Computed values

DFT-PBEsol run on La3RhPt2In3 (P-62m) finished: cell volume = 207.1 Å³, number of atoms in the cell = 9
SOGGA run on ZnAuLa₂Si₂ (No. 187) finished: volume of the conventional unit cell = 132.5 Å³, number of formula units Z = 1
DFT-r2SCAN run on InKBr₂ (No. 123) finished: cell volume V (Z = 1) = 144.6 Å³
DFT-r2SCAN run on IrCoTa₂Ge₂ (No. 35) finished: conventional cell volume (Z = 4) = 417.4 Å³
DFT-r2SCAN run on Ti₄C₃N (No. 221) finished: cell volume (8 atoms) = 79.60 Å³
DFT-r2SCAN run on Al₂Pt₂La (No. 129) finished: unit cell volume = 194.6 Å³, number of formula units Z = 2
HSE12s run on B₂PSb (No. 12) finished: unit cell volume = 101.0 Å³, number of formula units Z = 2
DFT-PBEsol run on B1 BaSe finished: unit-cell volume (Z = 4) = 280.8 Å³
DFT-PBEsol run on CdCa₂O₃ (No. 71) finished: cell volume V = 169.5 Å³, number of formula units Z = 2
r2SCAN+U run on PdFeBa₂O₆ (No. 225) finished: cell volume V (40 atoms) = 517.6 Å³, volume per atom = 12.94 Å³
r2SCAN+U+rVV10 run on FeH₂Cl₂ (No. 66) finished: conventional cell volume (20 atoms) = 377.6 Å³
SevenNet-l3i5 (machine-learned potential) run on BaS₂ (No. 15) finished: unit-cell volume = 365.1 Å³, number of atoms in the cell = 12, volume per atom = 30.42 Å³
DFT-PBEsol run on GaIn₂K (No. 216) finished: unit cell volume (Z = 4) = 405.3 Å³
DFT-r2SCAN run on AuPd₁₂B₄ (No. 204) finished: cell volume V (34 atoms) = 471.2 Å³, volume per atom = 13.86 Å³
DFT-r2SCAN run on Y3PdPt2In2Sn (Amm2) finished: volume of the unit cell (Z = 2) = 388.4 Å³
optPBE-vdW run on SnIn (No. 123) finished: cell volume V (Z = 1) = 57.29 Å³